Calculated properties

At the PBEsol+DMFT level, NiHfSc [#129] (lattice parameters set to YHfNi values) shows an electronic heat capacity coefficient of 7.686 mJ/(mol K²).
According to PET-MAD, harmonic, at constant volume, on a structure that the potential relaxed and DFT didn't, W6Ge [#129] has a MLIP harmonic CV(298 K) of 166.6 J/(mol K).